{"compound": "Ba2Cu3O4I2", "space_group": "I4/mmm", "method": "DFT (r2SCAN)", "net spin moment (with spin-orbit coupling) [μB per formula unit]": 0.93}
{"compound": "Ca-Y-Pt compound CaY2Pt", "space_group": "Cmcm", "method": "DFT (r2SCAN)", "net spin moment (with spin-orbit coupling) [μB per formula unit]": 1.09}
{"compound": "Ba-Pd-Sn compound Ba5Pd2Sn", "space_group": "I4/mcm", "method": "DFT (r2SCAN)", "net spin moment (with spin-orbit coupling) [μB per formula unit]": 0.46}
{"compound": "scandium tin nitride Sc9Sn3N2", "space_group": "P-3m1", "method": "DFT (r2SCAN)", "net spin moment (with spin-orbit coupling) [μB per formula unit]": 4.01}
{"compound": "Ni3Sb(PO4)4", "space_group": "Pm", "method": "r2SCAN+U", "net spin moment (with spin-orbit coupling) [μB per formula unit]": 5.00}
{"compound": "lanthanum tin oxide La3SnO3", "space_group": "C2/m", "method": "DFT (r2SCAN)", "net spin moment (with spin-orbit coupling) [μB per formula unit]": 0.33}
{"compound": "Ba6Au3Ge", "space_group": "P21/m", "method": "DFT (r2SCAN)", "net spin moment (with spin-orbit coupling) [μB per formula unit]": 0.30}
{"compound": "Sr-Mg-Au compound Sr4MgAu", "space_group": "P21/m", "method": "DFT (r2SCAN)", "net spin moment (with spin-orbit coupling) [μB per formula unit]": 0.12}
{"compound": "La-Pd-Sn compound La3PdSn2", "space_group": "Pnma", "method": "DFT (r2SCAN)", "net spin moment (with spin-orbit coupling) [μB per formula unit]": 0.93}
{"compound": "rubidium protactinium sulfide RbPa3S6", "space_group": "P21/m", "method": "r2SCAN+rVV10", "net spin moment (with spin-orbit coupling) [μB per formula unit]": 3.74}
{"compound": "lead uranium sulfide Pb2U3S8", "space_group": "C2/m", "method": "r2SCAN+rVV10", "net spin moment (with spin-orbit coupling) [μB per formula unit]": 5.65}
{"compound": "Ta-V-Ru compound TaV5Ru6", "space_group": "Cmmm", "method": "DFT (r2SCAN)", "net spin moment (with spin-orbit coupling) [μB per formula unit]": 4.63}
{"compound": "Sc-Ir-Sn compound Sc5Ir6Sn", "space_group": "Immm", "method": "DFT (r2SCAN)", "net spin moment (with spin-orbit coupling) [μB per formula unit]": 0.00}
{"compound": "plutonium oxide Pu7O12", "space_group": "R-3", "method": "r2SCAN+U", "net spin moment (with spin-orbit coupling) [μB per formula unit]": 30.96}
{"compound": "PaPu6O12", "space_group": "R-3", "method": "r2SCAN+U", "net spin moment (with spin-orbit coupling) [μB per formula unit]": 28.14}
{"compound": "Ta-W-Ru compound Ta5WRu4", "space_group": "P4/mmm", "method": "DFT (r2SCAN)", "net spin moment (with spin-orbit coupling) [μB per formula unit]": 1.32}